## SnGeBi2S5 in R3m
rVV10 results
volume: 26.0 Å³/atom

## Sr6Sn2Si in P-62m
r²SCAN results
reflectance (450 nm): 37 %
reflectance (550 nm): 53 %
reflectance (633 nm): 51 %
reflectance (650 nm): 52 %

## BaRhZn3 in C2/m
r²SCAN results
unscreened plasma energy of free electrons: 3.43 eV
least unscreened plasma energy over polarisations: 2.30 eV
lowest plasmon: 10.15 eV
plasmonic quality −ε1/ε2 at 633 nm: 0.35
sunlight absorbed by an opaque piece: 39 %
daylight through a 10 nm film: 33 %

## Cs2LiVO4 in Cmc2_1, hole carriers
HSE06 with spin–orbit coupling results
remark: The holes are so heavy that they may hop rather than move in bands, which the calculation assumes
highest power factor over relaxation time (300 K): 11 ×10¹⁰ W/(m K² s)
highest power factor over relaxation time (600 K): 12 ×10¹⁰ W/(m K² s)
highest power factor over relaxation time (900 K): 11 ×10¹⁰ W/(m K² s)

## MnBPO4(OH)2 in P3221
r2SCAN+U shifted to the HSE06 gap results
refractive index at 589 nm (across c): 1.62
refractive index at 589 nm (along c): 1.64

## Ti5Si4 in P4_12_12, T = 600 K
r²SCAN results
remark: metallic, and in good metals electrons carry most of the heat; the lattice part leaves out scattering by electrons, so may be too high
lattice thermal conductivity (a): 4.8 W/(m K)
lattice thermal conductivity (b): 4.8 W/(m K)
lattice thermal conductivity (c): 3.8 W/(m K)

## NaCuUTe3 in Cmcm
r2SCAN+rVV10 results
electrons per atom (filled shells, Cu 3d): 9.8
band centre from the valence band top (filled shells, Cu 3d): -2.28 eV
electrons per atom (filled shells, U 6d): 2.5
electrons per atom (filled shells, U 5f): 3.0
band centre from the valence band top (filled shells, U 5f): -0.53 eV
electrons per atom (filled shells, Te 5s): 1.7

## Y2MnO2Se2 in Cmc21
r²SCAN results
nearest neighbours (Mn–O): 1.99 Å
nearest neighbours (Y–O): 2.20 Å
nearest neighbours (Mn–Se): 2.46 Å
nearest neighbours (Y–Se): 2.98 Å

## Fe2Ru3Ge in R-3m
r²SCAN results
largest atomic moment: 2.90 μB
magnetisation: 0.66 T
size of the spin polarisation at Fermi level: 49 %
lead of parallel spins over the best other order: -43 meV per magnetic atom

## LaGaN2 in P3_121
r²SCAN results
bulk modulus: 144 GPa

## CaAu5Ge2 in Immm
r²SCAN results
remark: elastically unstable
elastic constant (C11): 62.9 GPa
elastic constant (C12): 65.6 GPa
elastic constant (C13): 66.7 GPa
elastic constant (C22): 172 GPa
elastic constant (C23): 89.9 GPa
elastic constant (C33): 126 GPa

## BaGaAlTe4 in P4/nbm, T = 600 K
r2SCAN+rVV10 results
lattice thermal conductivity: 0.91 W/(m K)
isotopically pure lattice thermal conductivity: 0.92 W/(m K)
lattice thermal conductivity in 100 nm grains: 0.71 W/(m K)
lattice thermal diffusivity: 0.77 mm²/s
isochoric heat capacity: 1.18 MJ/(m³ K)
heat capacity weighted anharmonic linewidth percent of frequency: 2.9

## Bi2InTe3 in P-3m1
r2SCAN+rVV10 results
theoretical band gap: 0.00 eV

## In2W3O12 in Pm, (20-1) surface
r²SCAN results
surface energy: 0.36 J/m2

## Mo2TeSe3 in P-6m2
HSE results
electronic permittivity: 13.5
refractive index: 3.68
birefringence: 1.465
reflectance below the gap: 0.328
electronic polarisability: 25.2 Å³ per formula unit

## amorphous 20.5Al2O3-15.7TiO2-63.9TeO2 (mol%)
r2SCAN+rVV10 results
remark: a learned potential made the glass; this method failed its lab check; its conductivities tend to be low
Allen-Feldman thermal conductivity at 300 K: 0.649 W/(m K)
thermal diffusivity at 300 K: 0.302 mm²/s

## C12H12Cl4N2Ni in P-1
PET-OMat-S+D3(BJ) (machine-learned potential) results
remark: without LO-TO splitting
highest zone-center phonon frequency: 3177 cm-1

## Ti3PdPt2ZnIn2 in Amm2
r²SCAN results
plasma frequency: 1.99 eV
rms Fermi velocity: 2.98 ×10⁵ m/s
resistivity times mean free path: 39.4 ×10⁻¹⁶ Ω m²
lowest plasma frequency: 0.63 eV
highest plasma frequency: 3.27 eV
resistivity times mean free path along best axis: 15.3 ×10⁻¹⁶ Ω m²

## CdMnTe2 in R3m
LDA results
remark: not the ground state
largest spin moment on one atom: 4.716 μB

## La2Pd3CuGe4 in P-4m2
r²SCAN results
plasma frequency: 4.77 eV
rms Fermi velocity: 6.13 ×10⁵ m/s
resistivity times mean free path: 13.7 ×10⁻¹⁶ Ω m²
lowest plasma frequency: 3.51 eV
highest plasma frequency: 5.29 eV
resistivity times mean free path along best axis: 11.3 ×10⁻¹⁶ Ω m²

## olivine-type Ca2GeS4, electrons as charge carriers
r2SCAN with spin–orbit coupling results
highest power factor over relaxation time (300 K): 9.4 ×10¹⁰ W/(m K² s)
highest power factor over relaxation time (600 K): 18 ×10¹⁰ W/(m K² s)
highest power factor over relaxation time (900 K): 25 ×10¹⁰ W/(m K² s)

## La5InSe8 in I-4
r²SCAN results
remark: signs depend on the cell's orientation
second-harmonic coefficient (d14): 16.6 pm/V
second-harmonic coefficient (d31): 6.27 pm/V

## C4H8N2NiO6 in P2_1/c
r2SCAN+U+rVV10 results
electron mass (at 2° from a): 4.2 m_e
electron mass (along b): 7.0 m_e
electron mass (at 2° from the normal to the ab plane): 10 m_e

## K3NaNp3Se8 in R-3m
r2SCAN+rVV10 results
cohesive energy: 4.25 eV/atom
density: 5.38 g/cm³
formation energy with spin-orbit coupling: -1.559 eV/atom